| formula | symmetry | case | functional | remark | result | expt. |
|---|---|---|---|---|---|---|
| RhPtAl₂ | Cmmm, no. 65 | - | PBEsol+DMFT | - | electronic heat capacity coefficient γ 3.068 mJ/(mol K²) | - |
| Ti₃Ni₄Ga | P4/mmm, no. 123 | - | r²SCAN | - | energy above hull 85 meV/atom; cohesive energy 4.84 eV/atom; states at Fermi level 0.97 per eV per atom; unenhanced Sommerfeld coefficient 18.32 mJ/(mol K²); density 7.17 g/cm³ | - |
| PtAl (Pt → Co substitution at 2 of 12 Pt sites) | - | - | r²SCAN | - | volume change on forming from the elements -6.52 %; heat of formation -0.983 eV/atom; energy above competing phases 0.032 eV/atom | - |
| ZrRhGa | P-6m2, no. 187 | - | PBEsol+DMFT | - | electronic heat capacity coefficient γ 5.166 mJ/(mol K²) | - |
| HfMn₄Ga | F-43m, no. 216 | - | r²SCAN | - | energy above hull 126 meV/atom; cohesive energy 3.77 eV/atom; states at Fermi level 0.57 per eV per atom; unenhanced Sommerfeld coefficient 7.98 mJ/(mol K²); density 9.01 g/cm³; formation energy with spin-orbit coupling -0.085 eV/atom | - |
| NiPd₁₄Ga | Amm2, no. 38 | - | r²SCAN | - | energy above hull 36 meV/atom; cohesive energy 4.16 eV/atom; states at Fermi level 1.08 per eV per atom; unenhanced Sommerfeld coefficient 40.8 mJ/(mol K²); density 11.43 g/cm³ | - |
| Y₂Mg₃Ru₂ | C2/m, no. 12 | - | r²SCAN | - | energy above hull 19 meV/atom; cohesive energy 3.91 eV/atom; states at Fermi level 0.63 per eV per atom; unenhanced Sommerfeld coefficient 10.43 mJ/(mol K²); density 4.92 g/cm³ | - |
| Ba₂CaS₃ | P-3m1, no. 164 | - | r²SCAN | - | lowest optical phonon at the zone centre (negative if imaginary) 67.62 cm⁻¹; mean linear thermal expansion coefficient at 300 K 13.07 10⁻⁶/K; thermal expansion coefficient across the c axis at 300 K 13.44 10⁻⁶/K; thermal expansion coefficient along the c axis at 300 K 12.32 10⁻⁶/K; mean Grüneisen parameter at 300 K 1.436; heat capacity at constant pressure at 300 K 144.96 J/(mol K) | - |
| AgSbSe | Pmn2₁, no. 31 | - | PBEsol, harmonic, at constant volume | - | harmonic heat capacity at 298 K by PBEsol 72.9 J/(mol K) | - |
| BiPtS | P2₁3, no. 198 | - | r²SCAN | - | energy above hull 57 meV/atom; cohesive energy 4.00 eV/atom; states at Fermi level 0.47 per eV per atom; unenhanced Sommerfeld coefficient 3.36 mJ/(mol K²); density 11.3 g/cm³; formation energy with spin-orbit coupling -0.293 eV/atom | - |
| Ag₃F₅ | C2/m, no. 12 | - | r²SCAN | - | energy above hull 17 meV/atom; cohesive energy 2.90 eV/atom; states at Fermi level 0.27 per eV per atom; unenhanced Sommerfeld coefficient 5.12 mJ/(mol K²); density 5.83 g/cm³ | - |
| Fe₅B₂ | Cmmm, no. 65 | - | r²SCAN | - | energy above hull 21 meV/atom; cohesive energy 5.29 eV/atom; states at Fermi level 0.35 per eV per atom; unenhanced Sommerfeld coefficient 5.81 mJ/(mol K²); density 7.34 g/cm³ | - |
| RhCu₃(100) | I4/mmm, no. 139 | 3.7 Å film | PBEsol+DMFT | - | electronic heat capacity coefficient γ 7.660 mJ/(mol K²) | - |
| Zr₂TiNi₂Pd₂As₄ | Pm, no. 6 | - | r²SCAN | - | energy above hull 26 meV/atom; cohesive energy 4.94 eV/atom; states at Fermi level 0.12 per eV per atom; unenhanced Sommerfeld coefficient 3.2 mJ/(mol K²); density 7.78 g/cm³ | - |
| Nb4MoRu3 | Pmmm | - | r²SCAN | - | energy above hull 37 meV/atom; cohesive energy 6.54 eV/atom; states at Fermi level 0.88 per eV per atom; unenhanced Sommerfeld coefficient 16.64 mJ/(mol K²); density 10.01 g/cm³ | - |
| Ca₂Hg | Pnma, no. 62 | - | r²SCAN | - | energy above hull 0.0 meV/atom; cohesive energy 1.99 eV/atom; states at Fermi level 0.81 per eV per atom; unenhanced Sommerfeld coefficient 5.70 mJ/(mol K²); density 4.98 g/cm³; formation energy with spin-orbit coupling -0.503 eV/atom | formation enthalpy = -120 kJ/mol (298 K, Knudsen effusion mass spectrometry) |
| Rh₅Sn | Cmmm, no. 65 | - | PBEsol+DMFT | - | electronic heat capacity coefficient γ 21.246 mJ/(mol K²) | - |
| Sr₃FeTiO₇ | I4mm, no. 107 | - | r2SCAN+U | - | energy above hull 5 meV/atom; states at Fermi level 0.06 per eV per atom; unenhanced Sommerfeld coefficient 1.7 mJ/(mol K²); density 5.21 g/cm³ | - |
| C₁₆H₆O₁₀Ti₂ | I4₁22, no. 98 | - | r2SCAN+rVV10 | - | isochoric heat capacity (50 K) 58 J/(mol K); isochoric heat capacity (100 K) 143 J/(mol K); isochoric heat capacity (200 K) 275 J/(mol K); isochoric heat capacity (298 K) 381 J/(mol K); isochoric heat capacity (600 K) 595 J/(mol K); isochoric heat capacity (1000 K) 717 J/(mol K) | - |
| Ca₂ScHfO₆ | P2₁/c, no. 14 | - | r²SCAN | - | energy above hull 113 meV/atom; cohesive energy 6.49 eV/atom; states at Fermi level 0.73 per eV per atom; unenhanced Sommerfeld coefficient 17.2 mJ/(mol K²); density 5.24 g/cm³; formation energy with spin-orbit coupling -3.330 eV/atom | - |
| Fe₀.₆₈W₀.₁₂Hf₀.₁₁P₀.₀₉ metallic glass | - | - | r²SCAN | a learned potential made the glass | vibrational entropy at 300 K 3.84 k_B per atom; zero-point energy 34.5 meV/atom | - |
| Co₃NiSi₈ | Pm-3m, no. 221 | - | r²SCAN | - | volume at 300 K 12.70 Å³/atom; density at 300 K 5.01 g/cm³; static bulk modulus 193 GPa; bulk modulus at 0 K 189 GPa; bulk modulus at 300 K 186 GPa; heat capacity at constant pressure at 300 K 257 J/(mol K) | - |
| Ba₇PtAu₃ | Cm, no. 8 | - | r²SCAN | - | energy above hull 66 meV/atom; cohesive energy 3.33 eV/atom; states at Fermi level 0.74 per eV per atom; unenhanced Sommerfeld coefficient 19.0 mJ/(mol K²); density 6.44 g/cm³; formation energy with spin-orbit coupling -0.572 eV/atom | - |
| LiSr₂(CN₂)Br₃ | Fd-3m, no. 227 | - | r²SCAN | - | vibrational entropy (50 K) 48.6 J/(mol K); vibrational entropy (100 K) 123.3 J/(mol K); vibrational entropy (200 K) 231.3 J/(mol K); vibrational entropy (298 K) 304.2 J/(mol K); vibrational entropy (600 K) 443.7 J/(mol K); vibrational entropy (1000 K) 552.6 J/(mol K) | - |
| amorphous Hf62Zr38 oxide | - | - | r2SCAN+rVV10 | a learned potential made the glass | vibrational entropy at 300 K 2.39 k_B per atom; zero-point energy 67.6 meV/atom | - |
| amorphous Si31Ge20Te49 | - | - | r2SCAN+rVV10 | a learned potential made the glass | vibrational entropy at 300 K 4.67 k_B per atom; zero-point energy 32.3 meV/atom | - |
| In₂Ti₂O₇ | C2/m, no. 12 | - | r²SCAN | - | isochoric heat capacity (50 K) 33 J/(mol K); isochoric heat capacity (100 K) 89 J/(mol K); isochoric heat capacity (200 K) 166 J/(mol K); isochoric heat capacity (298 K) 208 J/(mol K); isochoric heat capacity (600 K) 253 J/(mol K); isochoric heat capacity (1000 K) 266 J/(mol K) | - |
| Ni3Au3Pd2 | C222 | - | PBEsol+DMFT | - | electronic heat capacity coefficient γ 117.60 mJ/(mol K²) | - |
| Y2Rh4Ga3Al | P-4m2 | - | r²SCAN | - | energy above hull 61 meV/atom; cohesive energy 5.11 eV/atom; states at Fermi level 0.46 per eV per atom; unenhanced Sommerfeld coefficient 10.9 mJ/(mol K²); density 7.74 g/cm³ | - |
| CuBe₂BS₄ | I-4, no. 82 | - | r2SCAN, harmonic, at constant volume | - | harmonic heat capacity at 298 K by r2SCAN 150.4 J/(mol K) | - |
| Y₃RhPt₂InSn₂ | Amm2, no. 38 | - | r²SCAN | - | energy above hull 0.0 meV/atom; cohesive energy 5.35 eV/atom; states at Fermi level 0.43 per eV per atom; unenhanced Sommerfeld coefficient 9.09 mJ/(mol K²); density 9.60 g/cm³; formation energy with spin-orbit coupling -1.105 eV/atom | - |
| AsP3 | Pm | - | r2SCAN+rVV10 | - | energy above hull 77 meV/atom; cohesive energy 3.35 eV/atom; states at Fermi level 0.12 per eV per atom; unenhanced Sommerfeld coefficient 1.12 mJ/(mol K²); density 3.90 g/cm³ | - |